Calculated properties

| formula | space group | functional | result |
|---|---|---|---|
| rock-salt GaN | Fm-3m | DFT-LDA | unit-cell volume (Z = 4) 74.28 Å³; volume per atom 9.285 Å³ |
| orthorhombic SSn | Pnma | vdW-DF2 | unit-cell volume (Z = 4) 240.2 Å³; volume per atom 30.03 Å³ |
| La2RuPd | Fm-3m | DFT (PBEsol) | unit-cell volume (16 atoms) 359.4 Å³ |
| ordered Cd0.25Hg0.75I1.25Br0.75 | Pmm2 | MACE-MPA-0+D3(BJ) (machine-learned potential) | unit-cell volume (12 atoms) 452.9 Å³ |